Compound, Space group, Theory, Entropy at 298.15 K [J/(mol K)]
hexagonal ScAuO₂, #194, PBEsol, 100.40